DFT results

Task: estimate the LDA result for Lu2GaYO6 (space group P-6m2).
Answer: unit-cell volume 129.8 Å³ and number of atoms in the cell 10

Task: estimate the r2SCAN+rVV10 result for YSc2Ni3 (space group P4/mmm).
Answer: unit-cell volume (Z = 1) 99.13 Å³

Q: What does PET-MAD-S 1.6 (machine-learned potential) give for Sc2CS (space group R3m)?
A: The unit-cell volume (hexagonal axes) is 240.4 Å³ and the number of atoms in the cell is 12.

Q: What does SevenNet-l3i5 (machine-learned potential) give for MnBO3 (space group R-3c)?
A: The unit-cell volume (hexagonal axes) is 285.3 Å³ and the number of formula units Z is 6.

Q: What does r²SCAN give for Na2Bi(AsO4)(CO3) (space group P21/m)?
A: The unit-cell volume is 361.7 Å³, the number of atoms in the cell is 24 and the volume per atom is 15.07 Å³.

Q: What does r²SCAN give for RbCdRhF6 (space group Imma)?
A: The unit-cell volume (Z = 4) is 614.5 Å³.

Task: estimate the PET-OMAD-S (machine-learned potential) result for MgAg2Cd (space group Fm-3m).
Answer: unit-cell volume (16 atoms) 285.1 Å³ and volume per atom 17.82 Å³

Q: What does MACE-MPA-0 (machine-learned potential) give for ZrTa2SiC2 (space group P63mc)?
A: The unit-cell volume is 160.5 Å³ and the number of formula units Z is 2.